{"compound": "BiV3O9", "space_group": "C2221", "method": "r2SCAN meta-GGA", "unit cell volume (52 atoms) [Å³]": 797.2}
{"compound": "AlPO4", "space_group": "P6", "method": "r2SCAN meta-GGA", "conventional cell volume (Z = 12) [Å³]": 1385}
{"compound": "NaLiLa2Ti4O12", "space_group": "I4/mmm", "method": "r2SCAN meta-GGA", "conventional cell volume [Å³]": 465.3, "number of atoms in the cell": 40}
{"compound": "antimony triazide (Sb(N3)3)", "space_group": "R-3", "method": "r2SCAN+rVV10", "cell volume (hexagonal axes) [Å³]": 841.2, "number of formula units Z": 6}